Simulation summary

Task: estimate the r²SCAN+U result for SnNiZnO<sub>4</sub> in Imma, No. 74.
Answer: vibrational entropy S<sub>vib</sub> at T = 50 K 6.3 J/(mol K), vibrational entropy S<sub>vib</sub> at T = 100 K 28.7 J/(mol K), vibrational entropy S<sub>vib</sub> at T = 200 K 81.9 J/(mol K), vibrational entropy S<sub>vib</sub> at T = 298 K 130.2 J/(mol K), vibrational entropy S<sub>vib</sub> at T = 600 K 235.9 J/(mol K) and vibrational entropy S<sub>vib</sub> at T = 1000 K 321.3 J/(mol K)